According to SevenNet-0 (machine-learned potential), BeMg3Hg3Se7 (R3m) has a unit cell volume (hexagonal axes) of 1142 Å³, a number of formula units Z of 3 and a volume per atom of 27.20 Å³.
According to PET-OMAD-S (machine-learned potential), PbFCl-type FIPb has a unit-cell volume (6 atoms) of 158.7 Å³.
At the r2SCAN meta-GGA level, MnRuZn2 (P4/mmm) shows a cell volume V of 54.68 Å³ and a number of formula units Z of 1.
According to r2SCAN meta-GGA, BF4K (R3m) has a volume of the conventional unit cell (hexagonal axes) of 251.3 Å³, a number of atoms in the cell of 18 and a volume per atom of 13.96 Å³.
At the DFT (PBEsol) level, SrCaI4 (Cmmm) shows a volume of the unit cell of 528.7 Å³ and a number of atoms in the cell of 12.
According to GFN1-xTB (tight binding), α-GaN has a unit cell volume (4 atoms) of 51.83 Å³ and a volume per atom of 12.96 Å³.
At the HSE06+D3 level, SiCl4 (I-43m) shows a cell volume of 366.8 Å³, a number of formula units Z of 2 and a volume per atom of 36.68 Å³.
At the DFT (PBEsol) level, MgO2Zn (R-3m) shows a volume of the unit cell (hexagonal axes) of 114.4 Å³, a number of atoms in the cell of 12 and a volume per atom of 9.531 Å³.
According to r2SCAN+D3(BJ), ClOP (P4/nmm) has a unit cell volume of 86.21 Å³, a number of formula units Z of 2 and a volume per atom of 14.37 Å³.
At the r2SCAN meta-GGA level, AuInPd2Sc4 (R-3m) shows a volume of the unit cell (hexagonal axes, Z = 3) of 465.4 Å³.
At the DFT (PBEsol) level, GaN3Sc2 (Cm) shows a unit cell volume of 301.4 Å³, a number of atoms in the cell of 24 and a volume per atom of 12.56 Å³.
At the DFT (PBEsol) level, Au2InBi (Pmmm) shows a cell volume of 94.93 Å³ and a number of formula units Z of 1.
According to DFT (PBEsol), CoIrLaSi2 (I-4m2) has a conventional cell volume of 165.0 Å³ and a number of formula units Z of 2.
At the r2SCAN meta-GGA level, 2H-AsIn shows a volume of the conventional unit cell of 114.0 Å³ and a number of atoms in the cell of 4.
At the DFT (PBEsol) level, smithsonite (CO3Zn) shows a volume of the conventional unit cell (hexagonal axes) of 279.3 Å³, a number of formula units Z of 6 and a volume per atom of 9.310 Å³.
At the r2SCAN+SOC level, CdTi2 (Fmmm) shows a volume of the conventional unit cell of 217.8 Å³ and a number of atoms in the cell of 12.